compound  symmetry  system  method  ΔE<sub>f</sub>(q = 0) with the Fermi energy at the VBM [eV]
Rb3Tl2I5  C2/m  Rb on Tl's site, in the growth that favours it most  r²SCAN+rVV10 with HSE06 band edges  0.00